Simulation summary

## monolayer WSSe stacked on monolayer MoTe2
r2SCAN+rVV10 results
binding energy: 17.4 meV/Å²
spacing: 3.75 Å
interface dipole: -0.0147 eV

## Ba2Sc2P2O (space group I4/mmm)
r2SCAN+rVV10 results
shear modulus: 24.7 GPa
Young's modulus: 60.3 GPa
Poisson ratio: 0.22
density: 3.93 g/cm³
hydrostatic bulk modulus: 26.1 GPa
universal anisotropy index: 4.7